{"compound": "MoSTe", "space_group": "Cm", "system": "sheet, 1 layer", "method": "PBE+D3(BJ)", "energy of cleavage [J/m^2]": 0.5}